Calculated properties

According to r2SCAN, LiYbSb [F-43m] has a unit cell volume (12 atoms) of 287.2 Å³ and a volume per atom of 23.93 Å³.
At the r2SCAN level, tetragonal lanthanum thorium beryllium silicide (LaThBe₄Si₄) [P4/mmm] shows a unit cell volume of 159.3 Å³ and a number of atoms in the cell of 10.
According to SCAN, cubic Si₃As₄ [P4̄3m] has a conventional cell volume of 150.1 Å³ and a number of atoms in the cell of 7.
According to SevenNet-0 (machine-learned potential), orthorhombic copper zinc oxide (CuZnO₂) [Ima2] has a cell volume (Z = 8) of 386.4 Å³.
According to PBEsol, rhombohedral aluminum niobium carbide (AlNbC) [R3m] has a volume of the conventional unit cell (hexagonal axes) of 112.1 Å³ and a number of atoms in the cell of 9.
According to r2SCAN, Y3In [Pm-3m] has a volume of the conventional unit cell of 116.0 Å³, a number of atoms in the cell of 4 and a volume per atom of 28.99 Å³.
According to r2SCAN, LiHf3Rh4 [P4/mmm] has a unit cell volume of 129.4 Å³ and a number of formula units Z of 1.
At the r2SCAN+U level, CaZn8Fe3(PO4)8 [P-1] shows a cell volume V of 643.2 Å³ and a number of atoms in the cell of 52.
According to r2SCAN, monoclinic Zn₃Cd₅S₇Te [Cm] has a conventional cell volume of 771.3 Å³ and a number of formula units Z of 2.
According to r2SCAN, rhombohedral potassium sodium lithium antimonide (KNaLiSb) [R3m] has a volume of the conventional unit cell (hexagonal axes, 12 atoms) of 396.6 Å³ and a volume per atom of 33.05 Å³.
According to LAK, orthorhombic perovskite rubidium niobate has a cell volume (Z = 2) of 143.8 Å³.
According to rev-vdW-DF2, trigonal beryllium telluride (BeTe) [P3̄m1] has a volume of the unit cell (4 atoms) of 93.71 Å³.
At the HSE06 level, orthorhombic ordered Ga₀.₂Al₀.₈P₀.₄Sb₀.₆ [Imm2] shows a unit cell volume (20 atoms) of 508.5 Å³.
At the PET-OMat-S (machine-learned potential) level, orthorhombic intermetallic RuCoNi₂ [Imm2] shows a unit cell volume (8 atoms) of 93.20 Å³.
At the PBE level, orthorhombic intermetallic SmFeSn [Pnma] shows a unit cell volume (12 atoms) of 266.2 Å³.
According to r2SCAN-L, monoclinic nickel phosphorus trisulfide (NiPS₃) [C2/m] has a conventional cell volume (20 atoms) of 406.8 Å³.
At the SevenNet-l3i5 (machine-learned potential) level, cubic tetracobalt nitride (Co₄N) [Pm3̄m] shows a cell volume of 51.73 Å³, a number of formula units Z of 1 and a volume per atom of 10.35 Å³.
At the RPBE level, rock-salt NbC [Fm-3m] shows a volume of the conventional unit cell of 91.47 Å³ and a number of atoms in the cell of 8.
At the SevenNet-0 (machine-learned potential) level, rhombohedral lanthanum yttrium scandium oxide (LaYSc₂O₆) [R32] shows a volume of the unit cell (hexagonal axes) of 396.5 Å³ and a number of atoms in the cell of 30.
At the PBE level, tetragonal Al₂Na₂SiGe [P4mm] shows a unit cell volume of 128.0 Å³, a number of formula units Z of 1 and a volume per atom of 21.34 Å³.
At the r2SCAN level, hexagonal nickel selenide [P6₃/mmc] shows a cell volume V of 60.83 Å³ and a number of atoms in the cell of 4.
At the HSE12 level, monoclinic cadmium vanadium telluride (CdV₂Te₄) [C2/m] shows a volume of the unit cell of 371.0 Å³, a number of formula units Z of 2 and a volume per atom of 26.50 Å³.
At the r2SCAN level, monoclinic Y₆Si₂PTe₃ [C2/m] shows a cell volume V (24 atoms) of 648.0 Å³.
According to PBEsol, orthorhombic SbTaO₄ [Pnc2] has a unit cell volume of 159.2 Å³ and a number of atoms in the cell of 12.
At the r2SCAN level, ScMn2Al4 [I4/mmm] shows a conventional cell volume of 219.2 Å³ and a number of atoms in the cell of 14.
According to r2SCAN, hexagonal intermetallic GdYGa₂Al₂ [P6̄m2] has a conventional cell volume of 130.0 Å³, a number of formula units Z of 1 and a volume per atom of 21.67 Å³.
According to r2SCAN, hexagonal intermetallic HfNi₃ [P6₃/mmc] has a cell volume of 201.2 Å³ and a number of formula units Z of 4.
According to HSEsol, tetragonal intermetallic ScMnAu₄ [P4/mmm] has a cell volume of 103.3 Å³ and a number of atoms in the cell of 6.
At the PBE+U level, monoclinic MnSi₂O₅ [C2/c] shows a unit cell volume (Z = 4) of 322.6 Å³.
At the PET-OMat-S (machine-learned potential) level, Y3NbRu4 [P4/mmm] shows a volume of the unit cell (8 atoms) of 150.0 Å³.
According to r2SCAN, trigonal V₃SeCl₇ [P3m1] has a cell volume of 257.8 Å³ and a number of atoms in the cell of 11.
At the CHGNet 0.3.0 (machine-learned potential) level, trigonal lead cadmium sulfide (PbCdS₂) [P3m1] shows a unit-cell volume (Z = 1) of 119.6 Å³.